At the HSE06 level, Ba4ZnCuO6 (C2/m) (remark: doubtful) shows a directional harmonic mean hole mass ⟨1/mh*⟩⁻¹ of 1.755 mₑ.

At the r2SCAN level, BiTa7O19 (P6_322) shows a calculated minimum direct band gap with spin-orbit coupling of 3.23 eV.